1. Rb$_2$CdF$_4$ (I4/mmm, tetragonal): PBEsol wavenumber of the lowest-lying optical phonon at the Brillouin zone centre (negative if imaginary) 43.41 cm-1, mean clamped-ion dielectric constant 2.289, direction-averaged n(0) 1.513, birefringence (n$_e$ − n$_o$) -0.004